First-principles data

r²SCAN predicts that Ti₂MoSn intermetallic (Cmcm, orthorhombic) has a C_abs/V of a small sphere in water (400–700 nm) of 9.9 μm²/μm³ and a C_abs/V of a small sphere in water (700–1350 nm) of 3.6 μm²/μm³.
r²SCAN predicts that Ag₃Al₇ intermetallic (P-1, triclinic) has a mean atoms-in-molecules (AIM) charge on Ag of -0.79 e and a mean atoms-in-molecules (AIM) charge on Al of 0.34 e.
HSE06 predicts that MgSiF6 (R-3) has a HSE06 BTE lattice thermal conductivity κL in the best-conducting direction at 300 K of 5.26 W/m·K.
r2SCAN+rVV10 predicts that chalcopyrite lithium gallium telluride (I-42d, tetragonal) has a r.m.s. amplitude of thermal vibration of Li along the c-axis at T = 298 K of 0.179 Å, a √⟨u_⊥c²⟩ of Li at 298 K of 0.162 Å, a r.m.s. amplitude of thermal vibration of Ga along the c-axis at T = 298 K of 0.121 Å, a √⟨u_⊥c²⟩ of Ga at 298 K of 0.129 Å, a r.m.s. amplitude of thermal vibration of Te along the c-axis at T = 298 K of 0.133 Å and a √⟨u_⊥c²⟩ of Te at 298 K of 0.127 Å.
r²SCAN predicts that yttrium magnesium hafnium oxide (Y₂MgHfO₆) (P2₁/c, monoclinic) has an ε(0) of 21.6.
r²SCAN gives PtGeSe (Pca2₁, orthorhombic) an electron Fröhlich parameter αe of 0.109, a conduction-band polaron binding energy of 2.8 meV, a polaron effective mass m*p (electron) of 0.18 m₀, a Fröhlich coupling constant α for holes of 0.153, a hole-polaron binding energy Eb of 4.0 meV and an effective mass of the hole polaron of 0.32 m₀.
RPA+ on HSE06's orbitals gives vanadium hopping between interstitial positions in germanium (1+ charge state, unpaired electrons: 4) (remark: The program warned of gap_may_close) a migration energy Em for 3D transport of 0.64 eV.
r²SCAN gives BaSi6N8 (Imm2) (at 300 K) a frequency at 50% cumulative lattice thermal conductivity for 100 nm grains of 248 cm^-1 and a frequency at 90% cumulative lattice thermal conductivity for 100 nm grains of 443 cm^-1.